When TlBi₃O₄Br₄ in Amm2 is calculated with vdW-DF3-opt2, the formation energy is -1.07 eV/atom.
When KTlTe₂ in I4/mcm is calculated with HSE06, the computed least direct gap is 1.02 eV.
We ran r²SCAN+rVV10 on BaTeO₃ in P2₁/m and found that its shear modulus is 26 GPa and its Young's modulus is 67 GPa.
When FeRh₃ in I4/mmm is calculated with r2SCAN, the largest atomic moment is 3.33 μB, the magnetisation is 0.00 T, the size of the spin polarisation at Fermi level is 0.0 % and the lead of parallel spins over the best other order is -37 meV per magnetic atom.
When a two-dimensional structure of BiSbSTe₂ in R3m (N = 3 layers) is calculated with PET-MAD-S 1.6+D3(BJ) (machine-learned potential), the cleavage energy is 0.39 J/m2.
We ran r²SCAN, from the Fermi surface on ScNiAl₂ in Cmcm and found that its mean plasma frequency is 4.03 eV.
When Al₂NP in R3̄m is calculated with PBEsol (remark: without LO-TO splitting), the highest zone-center phonon is 491 cm-1.
When BaUWO₇ in Cmcm is calculated with r2SCAN, the magnetic moment is 0.00 μB/atom.